We ran r²SCAN+rVV10 on C15H9BrCrO3 (No. 2) and found that its unit-cell volume (Z = 2) is 648.4 Å³.
We ran r²SCAN+rVV10 on ZnCu2GeTe4 (No. 7) and found that its unit-cell volume (16 atoms) is 427.7 Å³.
We ran r²SCAN on Al22Zn7O40 (No. 5) and found that its volume of the unit cell (Z = 2) is 1304 Å³ and its volume per atom is 9.450 Å³.
When Al3PSb2 (P3m1) is calculated with PBEsol, the unit cell volume is 157.1 Å³ and the number of formula units Z is 1.
We ran r²SCAN on Bi2Te2O7 (No. 12) and found that its unit cell volume (Z = 2) is 370.4 Å³.
We ran r²SCAN+D3(BJ) on Sc2Se3 (No. 166) and found that its unit-cell volume (hexagonal axes) is 359.7 Å³, its number of formula units Z is 3 and its volume per atom is 23.98 Å³.
When WTiLi2O6 (No. 146) is calculated with PBE, the volume of the unit cell (hexagonal axes, 30 atoms) is 310.5 Å³.
When CaSnP2 (I-42d) is calculated with LDA, the volume of the conventional unit cell is 402.4 Å³ and the number of atoms in the cell is 16.